magnesium iron chromium oxide (MgFe2Cr3O8) (#166) by PBE+U => cell volume V (hexagonal axes, Z = 3) 452.3 Å³, volume per atom 10.77 Å³
Au2InSn2Sb (P-4m2) by DFT-PBE => cell volume V 156.5 Å³, number of formula units Z 1
C10H8Br2Cl2As2Pt (#2) by r2SCAN+D3(BJ) => unit-cell volume (Z = 1) 341.3 Å³
Cs2KCoO3 (P21/c) by PBE+U => cell volume (28 atoms) 643.4 Å³
stishovite (SiO2) (#136) by rigid-ion Morse (force field) => unit-cell volume (Z = 2) 50.12 Å³, volume per atom 8.353 Å³
Ba-Mg-Zn compound BaMgZn2 (#160) by PET-MAD-S 1.6 (machine-learned potential) => cell volume V (hexagonal axes, 12 atoms) 330.1 Å³, volume per atom 27.50 Å³
3C-Ag by EAM (force field) => volume of the conventional unit cell 68.40 Å³, number of atoms in the cell 4, volume per atom 17.10 Å³
Tl2Sb2O(PO4)2 (#14) by DFT-r2SCAN => cell volume 1088 Å³, number of atoms in the cell 60